[r2SCAN] Ag1 Li1 N2 S2 Zr2 [Pm, No. 6]: unit cell volume = 132.2 Å³, number of formula units Z = 1, volume per atom = 16.52 Å³
[r2SCAN] AgHgVO4 [Fdd2]: unit cell volume = 813.7 Å³, number of formula units Z = 8
[r2SCAN] Ag1 P1 S1 [Pnma, No. 62]: unit cell volume = 249.6 Å³, number of atoms in the cell = 12
[r2SCAN] Ti-Au-Zn compound TiAuZn2 [Fm-3m, No. 225]: unit cell volume (Z = 4) = 241.3 Å³, volume per atom = 15.08 Å³
[PBEsol] Hf-Zn-Cd compound Hf10ZnCd [I4/mmm, No. 139]: unit cell volume = 498.9 Å³, number of formula units Z = 2
[r2SCAN] Sc6InP2Se3 [C2/m]: unit cell volume = 495.8 Å³, number of atoms in the cell = 24, volume per atom = 20.66 Å³
[r2SCAN] La-Th-Sc-Ni compound La2ThScNi2 [Pmm2, No. 25]: unit cell volume (6 atoms) = 159.7 Å³
[PBEsol] Ag1 Gd1 O1 S1 [P4/nmm, No. 129]: unit cell volume = 133.7 Å³, number of atoms in the cell = 8
[SCAN] SrCaYAgSe4 [P2/m]: unit cell volume (Z = 1) = 209.7 Å³, volume per atom = 26.21 Å³
[PET-MAD-S 1.6 (machine-learned potential)] W2Mo3N5 (tungsten molybdenum nitride) [P-6m2, No. 187]: unit cell volume = 101.1 Å³, number of formula units Z = 1, volume per atom = 10.11 Å³
[PET-MAD-S 1.6+D3(BJ) (machine-learned potential)] AuCl3 (gold chloride) [P21/c, No. 14]: unit cell volume = 408.9 Å³, number of atoms in the cell = 16
[r2SCAN] U-Zr-Ir compound UZrIr6 [P4/mmm, No. 123]: unit cell volume = 127.0 Å³, number of atoms in the cell = 8, volume per atom = 15.87 Å³
[SevenNet-l3i5 (machine-learned potential)] Hf3VO8 (hafnium vanadium oxide) [C2/m, No. 12]: unit cell volume = 290.7 Å³, number of formula units Z = 2
[WC] Ge1 Hf2 O8 Zr1 [Pmm2, No. 25]: unit cell volume (Z = 1) = 130.2 Å³
[r2SCAN] KLaHf2O6 [Fm-3m]: unit cell volume (40 atoms) = 555.2 Å³
[PET-MAD-S 1.6 (machine-learned potential)] Al1 Ga5 P4 Sb2 [Cm, No. 8]: unit cell volume = 553.3 Å³, number of formula units Z = 2
[r2SCAN] MgInAlO4 (magnesium indium aluminum oxide) [P2/m, No. 10]: unit cell volume = 155.3 Å³, number of formula units Z = 2, volume per atom = 11.09 Å³
[r2SCAN+rVV10] BN [P63/mmc]: unit cell volume = 37.88 Å³, number of formula units Z = 2, volume per atom = 9.470 Å³
[r2SCAN] Y-Fe-In compound Y2Fe2In [P2/m, No. 10]: unit cell volume (Z = 1) = 103.6 Å³
[PBEsol] Cu2SnSb (copper tin antimonide) [P-6m2, No. 187]: unit cell volume (Z = 1) = 74.50 Å³, volume per atom = 18.62 Å³
[MACE-MPA-0 (machine-learned potential)] ordered Mg0.25Zn0.75Se [Pm, No. 6]: unit cell volume = 197.1 Å³, number of atoms in the cell = 8
[r2SCAN] Zr3ZnO (zirconium zinc oxide) [Cmcm, No. 63]: unit cell volume (20 atoms) = 338.8 Å³
[PBE+D3(BJ)] Mo1 S1 Te1 [R3m, No. 160]: unit cell volume (hexagonal axes) = 180.4 Å³, number of formula units Z = 3, volume per atom = 20.04 Å³
[r2SCAN] MoTc4Si3 [I4/mcm]: unit cell volume = 430.1 Å³, number of formula units Z = 4
[r2SCAN+U] CuFeRh2O5 (copper iron rhodium oxide) [P63/mmc, No. 194]: unit cell volume (18 atoms) = 203.0 Å³
[rev-vdW-DF2] GaAlNP [R3m]: unit cell volume (hexagonal axes) = 188.9 Å³, number of formula units Z = 3, volume per atom = 15.74 Å³
[PET-MAD-S 1.6+D3(BJ) (machine-learned potential)] zincblende InN: unit cell volume = 123.6 Å³, number of atoms in the cell = 8, volume per atom = 15.45 Å³
[r2SCAN] Nb5CrC5 (niobium chromium carbide) [Cm, No. 8]: unit cell volume (22 atoms) = 261.4 Å³, volume per atom = 11.88 Å³
[r2SCAN] Y-Nb-Fe compound YNb3Fe8 [P3m1, No. 156]: unit cell volume = 173.4 Å³, number of formula units Z = 1
[PBEsol+U] Ba2SnTiO6 (barium tin titanium oxide) [Amm2, No. 38]: unit cell volume = 271.6 Å³, number of formula units Z = 2
[HSE06] Au3 P1 S4 [Pmn21, No. 31]: unit cell volume (Z = 2) = 412.1 Å³
[PBE] O6 Sn1 Sr1 Ti1 Zr1 [F-43m, No. 216]: unit cell volume (Z = 4) = 531.9 Å³